formula; symmetry; functional; volume [A^3/atom]
Ru3Al2Ge3; P-1; DFT (r2SCAN); 15
Cs2(HF2)Br; P4/mmm, No. 123; DFT (r2SCAN); 26